First-principles data

compound & space group & method & remark & result \\
\hline
AuTlTe$_{2}$ & C2/m & r²SCAN+rVV10 & - & magnetic moment 0.00 μB/formula unit \\
Nb$_{3}$Te & Pm$\bar{3}$n & r²SCAN & - & magnetic moment 0.00 μB per formula unit \\
Ti$_{5}$B$_{2}$C$_{4}$ & R$\bar{3}$m & GGA-PBE & - & net magnetic moment 0.00 μB/formula unit \\
Tb$_{5}$SiSe$_{4}$ & I4/m & r²SCAN & 4f moments left out & magnetic moment 0.00 μB per formula unit \\
Cu$_{2}$MgGe & P6$_{3}$/mmc & r²SCAN & - & magnetic moment 0.00 μB/formula unit \\
CuNi$_{2}$Ca & R3m & r²SCAN & - & total magnetic moment 0.58 μB/formula unit \\
double perovskite Ca$_2$ScTaO$_6$ & - & r²SCAN & - & net magnetic moment 0.00 μB/formula unit \\
BaO$_{2}$ & Cmcm & r²SCAN+rVV10 & - & net magnetic moment 0.00 μB per formula unit \\
Cd$_{3}$ZnS$_{3}$HSeCl & P2$_{1}$/m & HSE06+D3 & - & total magnetic moment per formula unit 0.00 μB \\
Ni$_{5}$Pd$_{2}$Co$_{2}$ & C2/m & rMS-RPBEl & - & net magnetic moment 7.92 μB/formula unit \\
BiSnW$_{8}$ & P4/mmm & r²SCAN+rVV10 & - & magnetic moment 0.00 μB/formula unit \\
Nb$_{2}$Se & P4/nmm & r²SCAN+D4 & - & total spin moment per formula unit 0.00 μB \\
AlFePu & P$\bar{6}$2m & r²SCAN & the magnetic order is undecided & total spin moment 3.32 μB per formula unit \\
AuCuGeSe$_{3}$ & Pna2$_{1}$ & r²SCAN+rVV10 & - & net magnetic moment 0.00 μB/formula unit \\
La2MnZnAs2S2 & P-4m2 & HSEsol & - & net magnetic moment 0.00 μB/formula unit \\
GdOF & R-3m & BEEF-vdW & other calculations of this phase find no net moment & total magnetic moment 7.00 μB per formula unit \\
LiOsAs & P4/nmm & r²SCAN & - & magnetic moment 0.00 μB per formula unit \\
Rb$_{4}$SiS$_{4}$ & P$\bar{4}$2$_{1}$c & GGA-PBE & - & net moment per formula unit 0.00 μB \\
SnUIn$_{2}$Br$_{8}$ & P$\bar{1}$ & r²SCAN+U & - & net moment per formula unit 2.00 μB \\
YFeSn3 & Cmmm & r²SCAN & - & total spin moment 0.00 μB per formula unit \\
UBiTe & P4/nmm & PBEsol+SOC & - & magnetic moment per formula unit 2.18 μB \\
InBa$_{2}$SbO$_{6}$ & Fm$\bar{3}$m & HSE & - & total magnetic moment 0.00 μB per formula unit \\
Hg$_{2}$NaO$_{2}$ & P$\bar{1}$ & r²SCAN & - & total spin moment 0.00 μB per formula unit \\
Sr2CuTeO6 & I4/m & PBE+D3 & other calculations of this phase find no net moment & magnetic moment 1.0 μB per formula unit \\